Simulation summary

Within r2SCAN+rVV10, Cs₂TaNiS₄ (Fddd) is found to have a mean energy of the filled sulfur 3p states measured from the valence band edge of -3.20 eV.
Within r²SCAN, Cr8Co (I4/mmm) is found to have a free-carrier plasma frequency of 2.78 eV, an rms electron group velocity at E_F of 2.60 ×10⁵ m/s, a product of resistivity and mean free path of 20.2 ×10⁻¹⁶ Ω m², a smallest principal plasma frequency of 2.74 eV, a largest principal plasma frequency of 2.87 eV and a ρλ along the most favorable axis of 18.7 ×10⁻¹⁶ Ω m².